r²SCAN gives Ni3Rh2Te8 (C2/m) a net magnetic moment of 0.00 μB per formula unit.
r²SCAN gives tetragonal MoNiP (P4/nmm, no. 129) a net magnetic moment of 0.00 μB per formula unit.
r²SCAN predicts that monoclinic NaLi2Cu3O6 (C2/m, no. 12) has a net magnetic moment of 0.00 μB per formula unit.
r2SCAN+U gives orthorhombic TlU3O9 (Cmmm, no. 65) a net magnetic moment of 0.00 μB per formula unit.
r²SCAN predicts that orthorhombic Ti5Co (Cmcm, no. 63) has a net magnetic moment of 0.00 μB per formula unit.
HSE predicts that NaYO2 (R3m) has a net magnetic moment of 0.00 μB per formula unit.
r2SCAN+rVV10 gives monoclinic Rb2NaNp3S8 (Pc, no. 7) a net magnetic moment of 8.00 μB per formula unit.
r2SCAN+rVV10 predicts that CrBi3As (P4/nmm) has a net magnetic moment of 0.00 μB per formula unit.
r2SCAN+U gives K2NiF4-type Sr2MnO4 a net magnetic moment of 0.00 μB per formula unit.
LDA predicts that orthorhombic cadmium manganite (Imma, no. 74) (remark: another spin order may be lower) has a net magnetic moment of 2.00 μB per formula unit.
r2SCAN+rVV10 gives orthorhombic BaPbS2 (Amm2, no. 38) a net magnetic moment of 0.00 μB per formula unit.
r²SCAN predicts that rhombohedral Ca4I3Cl5 (R3, no. 146) has a net magnetic moment of 0.00 μB per formula unit.
GGA-PBE gives trigonal CoNiCu (P3m1, no. 156) (remark: other calculations of this phase find no net moment) a net magnetic moment of 2.20 μB per formula unit.
r2SCAN+U predicts that orthorhombic KTiCl2F2 (Cmmm, no. 65) has a net magnetic moment of 0.00 μB per formula unit.
LAK predicts that tetragonal Mn6FePtN2 (P4/mmm, no. 123) (remark: another spin order may be lower) has a net magnetic moment of 22.97 μB per formula unit.
r²SCAN predicts that orthorhombic LaNi2ZnAl4 (Immm, no. 71) has a net magnetic moment of 0.00 μB per formula unit.
r2SCAN+rVV10 predicts that trigonal Ca15Mg6Sb4As2S12 (P3, no. 143) has a net magnetic moment of 0.00 μB per formula unit.
r2SCAN+rVV10 gives monoclinic SnRu2Se4 (Pc, no. 7) a net magnetic moment of 0.00 μB per formula unit.
r2SCAN+rVV10 predicts that orthorhombic La2NiBi (Pnma, no. 62) has a net magnetic moment of 0.00 μB per formula unit.
GGA-PBEsol predicts that Cs2KMoCl6 (Fm-3m) (remark: other calculations of this phase find no net moment) has a net magnetic moment of 3.0 μB per formula unit.
r²SCAN gives rhombohedral hafnium carbodiimide (R-3, no. 148) a net magnetic moment of 0.00 μB per formula unit.
r2SCAN+U predicts that rhombohedral Ni2GaSbO6 (R3, no. 146) has a net magnetic moment of 0.00 μB per formula unit.
r²SCAN gives orthorhombic Sc3SiSe2 (Immm, no. 71) a net magnetic moment of 0.00 μB per formula unit.
GGA-PBE predicts that FeTaN2 (P-6m2) (remark: another spin order may be lower) has a net magnetic moment of 3.02 μB per formula unit.